DFT results

## MgTlRbF4 (I4mm, No. 107)
DFT-r2SCAN results
energy above hull: 13 meV/atom
cohesive energy: 4.21 eV/atom
density: 5.68 g/cm³
formation energy with spin-orbit coupling: -3.027 eV/atom

## LuTi2Ir2 (I4/mmm)
r2SCAN+rVV10 results
theoretical band gap: 0.0 eV